{"formula": "Ba1 Np1 Pd1 S3", "sg": "P21/m", "xc": "r²SCAN", "Ba 5d projected DOS at the Fermi level (states/eV per Ba atom)": 0.046, "Pd 4d projected DOS at the Fermi level (states/eV per Pd atom)": 0.26, "Np 6d projected DOS at the Fermi level (states/eV per Np atom)": 0.066, "Np 5f projected DOS at the Fermi level (states/eV per Np atom)": 1.34, "S 3p projected DOS at the Fermi level (states/eV per S atom)": 0.13}
{"formula": "Ni3Cu", "sg": "R-3m", "xc": "r²SCAN", "average partial charge on nickel by Bader partitioning [e]": -0.02, "average partial charge on copper by Bader partitioning [e]": 0.05}
{"formula": "zinc blende aluminum monophosphide", "sg": "F-43m", "xc": "OFR2", "volume per atom [Å³/atom]": 20.4}
{"formula": "SnGe2Se2S", "sg": "Cmc21", "xc": "r2SCAN+rVV10", "main component Vzz of the EFG tensor at Se [×10²¹ V/m²]": -15.0, "asymmetry parameter η of the Se EFG tensor": 0.28, "main component Vzz of the EFG tensor at S [×10²¹ V/m²]": -9.37, "asymmetry parameter η of the S EFG tensor": 0.66, "magnitude of the S quadrupole coupling constant [MHz]": 15.7, "highest nuclear quadrupole resonance frequency of sulfur [MHz]": 8.42}
{"formula": "Cd2 Ge1 P4 Sn1", "sg": "I-4", "case": "aluminum at the germanium position", "xc": "HSE06", "remark": "further charges may be stable", "E(+1/-1) - E_VBM [eV]": 0.12, "E_CBM - E(+1/-1) [eV]": 1.28}
{"formula": "Ca1 Li1 Mg1", "sg": "I4mm", "xc": "HSE06", "calculated band gap [eV]": 0.00}
{"formula": "Ag1 Ir3 La2 Sb4", "sg": "P-4m2", "xc": "r²SCAN", "ħω_p (intraband, unscreened) [eV]": 3.74, "lowest principal unscreened plasma frequency [eV]": 2.46, "position of the lowest plasmon resonance [eV]": 15.24, "percentage of solar radiation absorbed by an opaque slab [%]": 50, "visible light transmission (VLT) through a 10 nm film [%]": 35, "width of the hyperbolic frequency range [eV]": 0.00}
{"formula": "ZnAlCrO4", "sg": "Imma", "xc": "r2SCAN+U", "b-axis hole effective mass [m_0]": 1.9, "hole eff. mass (a direction) [m_0]": 2.4, "mh* along c [m_0]": 45}
{"formula": "Bi2 Hf3 P2 Ti1", "sg": "P3m1", "xc": "r²SCAN", "softest optical mode frequency at q = 0 (negative if unstable) [cm-1]": 68.42}
{"formula": "Cu1 Hf1 In1 Te3", "sg": "P21/m", "xc": "r2SCAN+rVV10", "electron DOS effective mass [m_0]": 0.83, "effective density of states for electrons at room temperature [per cm³]": 1.9e+19, "energy separation between the two lowest conduction bands [eV]": 0.07, "effective mass (holes) [m_0]": 0.53, "hole density-of-states effective mass [m_0]": 1.2, "VB effective density of states at room temperature [per cm³]": 3.2e+19}
{"formula": "Cs2Yb2SbP", "sg": "P4mm", "xc": "r2SCAN+rVV10", "Cs 5p orbital occupancy per atom": 5.9, "EF-referenced center of mass of the occupied Cs 5p partial DOS [eV]": -11.07, "Yb 5d orbital occupancy per atom": 1.6, "Yb 4f orbital occupancy per atom": 13.9, "Sb 5s orbital occupancy per atom": 1.5}
{"formula": "Mn4 O9 Ta2", "sg": "P-3c1", "case": "neutral oxygen vacancy, O-rich", "xc": "r2SCAN+U", "formation energy [eV]": 5.81}
{"formula": "Hf1 O6 Sr1 W1", "sg": "P-31c", "xc": "r²SCAN", "volume per atom [Å³/atom]": 14.5}
{"formula": "Cd5 Se4 Te1", "sg": "I4/m", "xc": "r²SCAN", "density of states N(E) averaged over approximately EF ± 0.4 eV [states/eV per atom]": 0.294, "Γ-point frequency of the computational cell's topmost phonon branch [cm-1]": 160.3}
{"formula": "titanyl fluoride", "sg": "C2221", "xc": "r2SCAN+rVV10", "ΔEf [eV atom⁻¹]": -3.57}
{"formula": "La3Pd5Si", "sg": "Imma", "case": "(011) surface, ending in half a plane of Pd over LaPd2", "xc": "r²SCAN", "perpendicular relaxation of the outermost palladium atoms away from the slab's central plane [Å]": -0.37}
{"formula": "Pd1 Pt3 Zn4", "sg": "I4/mmm", "xc": "r²SCAN", "width of the hyperbolic frequency range [eV]": 0.00, "average interband ε₂ between 800 and 2500 nm": 15}
{"formula": "Ni3 O6 Pd1", "sg": "R3", "xc": "r2SCAN+U", "energy above hull (E_hull) [meV atom⁻¹]": 27, "mass per unit volume [g/cm³]": 6.48}
{"formula": "Sc2SnSe", "sg": "Pmmn", "xc": "r²SCAN", "average partial charge on scandium by Bader partitioning [e]": 1.55, "average partial charge on tin by Bader partitioning [e]": -1.63, "average partial charge on selenium by Bader partitioning [e]": -1.48}
{"formula": "Co3 Cr1 O16 P4", "sg": "Pm", "xc": "r2SCAN+U", "B0 [GPa]": 71}
{"formula": "La5AuSn2", "sg": "Pbam", "xc": "r²SCAN", "calculated fundamental gap including spin–orbit effects [eV]": 0.00}
{"formula": "Br4 K2 Rb1 Tl1", "sg": "P2/m", "case": "+3.6% biaxial strain in the (001) plane, other dimensions held", "xc": "r²SCAN", "remark": "without LO-TO splitting", "highest-frequency Γ mode without LO–TO splitting [cm-1]": 115}
{"formula": "Ca1 Ga1 Pd1 Sn1", "sg": "R3m", "xc": "r²SCAN", "N(EF) including spin-orbit coupling [per eV per atom]": 0.36}
{"formula": "As1 Sb1 Sr1", "sg": "P21/m", "xc": "r2SCAN+rVV10", "CIE L*": 65, "CIELAB red-green coordinate a*": 13, "b* (CIELAB color)": 1, "CIELAB chroma C*": 13}
{"formula": "Au1 Ni4 Zr1", "sg": "F-43m", "xc": "r²SCAN", "ħω_p (intraband, unscreened) [eV]": 3.31, "quasi-static Q_LSPR (−ε1/ε2) at 633 nm": 0.46, "percentage of solar radiation absorbed by an opaque slab [%]": 37, "visible light transmission (VLT) through a 10 nm film [%]": 24, "average interband ε₂ between 800 and 2500 nm": 57}
{"formula": "Ba2 Sb4 Sn2 Sr1", "sg": "C2/m", "xc": "r2SCAN+rVV10", "Ba 5d projected DOS at the Fermi level (states/eV per Ba atom)": 0.28, "Sr 4d projected DOS at the Fermi level (states/eV per Sr atom)": 0.12, "Sn 5s projected DOS at the Fermi level (states/eV per Sn atom)": 0.19, "Sn 5p projected DOS at the Fermi level (states/eV per Sn atom)": 0.21, "Sb 5s projected DOS at the Fermi level (states/eV per Sb atom)": 0.027, "Sb 5p projected DOS at the Fermi level (states/eV per Sb atom)": 0.25}
{"formula": "As3 In4 P1", "sg": "Pmm2", "case": "carbon at the phosphorus position, in the growth that favours it most", "xc": "r2SCAN+rVV10 with HSE06 band edges", "formation energy with the Fermi level at midgap [eV]": 2.55}
{"formula": "Ni21Sn2B6", "sg": "Fm-3m", "xc": "r²SCAN", "ΔEf [eV atom⁻¹]": -0.26}
{"formula": "Cd2 Mg1 O3", "sg": "Cc", "case": "mobile electrons", "xc": "r2SCAN with spin–orbit coupling", "largest ratio of power factor to scattering time at room temperature [×10¹⁰ W/(m K² s)]": 1.8, "largest ratio of power factor to scattering time at 600 K [×10¹⁰ W/(m K² s)]": 5.1, "largest ratio of power factor to scattering time at 900 K [×10¹⁰ W/(m K² s)]": 9.3}
{"formula": "bcc neodymium", "sg": "Im-3m", "xc": "r²SCAN", "real permittivity ε′ at 633 nm": -5.7, "imaginary part of the dielectric function at 633 nm": 14}
{"formula": "Au3 Ba1 Sr1", "sg": "Cmcm", "xc": "r²SCAN", "smallest gold–gold separation d_min [Å]": 2.79, "dNN(Sr–Au) [Å]": 3.19, "dNN(Ba–Au) [Å]": 3.45}
{"formula": "LaYP2", "sg": "P4/mmm", "xc": "BEEF-vdW", "calculated band gap [eV]": 0.00}